First-principles data

* Cu₂RuY₃ (P4/mmm, #123): r²SCAN electrical resistivity of a square nanowire 8 nm wide at 300 K (r2SCAN, with any SOC correction) 28.0 μΩ-cm, Drude momentum relaxation time of electrons at 300 K in r2SCAN, with any spin-orbit coupling correction included 11.9 fs, resistivity due to phonon scattering at 77 K, calculated with Ziman's formula 3.61 μΩ-cm, Drude plasma frequency from r2SCAN, SOC-corrected where applicable 4.68 eV, (1/ρ)(dρ/dT) of the phonon-limited resistivity at 300 K in r2SCAN with any SOC correction 0.348 % per K, maximum-to-minimum directional resistivity ratio from r2SCAN with any spin-orbit coupling correction 1.09
* Ni₆Sr₃Si₂P₄ (Immm, #71): r²SCAN electrical resistivity of a square nanowire 8 nm wide at 300 K (r2SCAN, with any SOC correction) 37.1 μΩ-cm, Drude momentum relaxation time of electrons at 300 K in r2SCAN, with any spin-orbit coupling correction included 7.6 fs, phonon-limited resistivity at 77 K from the Ziman formula (r2SCAN, including any spin-orbit correction) 8.14 μΩ-cm, unscreened plasma frequency ωp from the r²SCAN functional 3.63 eV, (1/ρ)(dρ/dT) of the phonon-limited resistivity at 300 K in r2SCAN with any SOC correction 0.367 % per K, maximum-to-minimum directional resistivity ratio from r2SCAN with any spin-orbit coupling correction 3.01
* YCCl (C2/m): r²SCAN electrical resistivity of a square nanowire 8 nm wide at 300 K (r2SCAN, with any SOC correction) 37.2 μΩ-cm, Drude momentum relaxation time of electrons at 300 K in r2SCAN, with any spin-orbit coupling correction included 5.9 fs, phonon-limited resistivity at 77 K from the Ziman formula (r2SCAN, including any spin-orbit correction) 7.65 μΩ-cm, Drude plasma frequency from r2SCAN, SOC-corrected where applicable 3.86 eV, (1/ρ)(dρ/dT) of the phonon-limited resistivity at 300 K in r2SCAN with any SOC correction 0.405 % per K, resistivity anisotropy ρ_max/ρ_min 295.25
* InPd₂Se₃ (P-3m1, #164): r²SCAN electrical resistivity of a square nanowire 8 nm wide at 300 K (r2SCAN, with any SOC correction) 82.4 μΩ-cm, Drude momentum relaxation time of electrons at 300 K in r2SCAN, with any spin-orbit coupling correction included 8.6 fs, phonon-limited resistivity at 77 K from the Ziman formula (r2SCAN, including any spin-orbit correction) 12.06 μΩ-cm, Drude plasma frequency from r2SCAN, SOC-corrected where applicable 3.04 eV, (1/ρ)(dρ/dT) of the phonon-limited resistivity at 300 K in r2SCAN with any SOC correction 0.349 % per K, maximum-to-minimum directional resistivity ratio from r2SCAN with any spin-orbit coupling correction 1.46
* Li7Si2 (P-3m1), spin-orbit: if heavy: r²SCAN electrical resistivity of a square nanowire 8 nm wide at 300 K (r2SCAN, with any SOC correction) 38.0 μΩ-cm